DFT results

TiCr [P6₃/mmc] | DFT (r2SCAN) | states at the Fermi level per eV per atom of its element (Ti 3d): 0.46 | states at the Fermi level per eV per atom of its element (Cr 3d): 0.23
ZrPtAl [P6̄2m] | DFT (r2SCAN) | states at the Fermi level per eV per atom of its element (Zr 4d): 1.03 | states at the Fermi level per eV per atom of its element (Pt 5d): 0.24 | states at the Fermi level per eV per atom of its element (Al 3p): 0.41